Within PBE+U, Li3Cr3CoO8 [C2/m] is found to have a unit cell volume of 288.0 Å³ and a number of formula units Z of 2.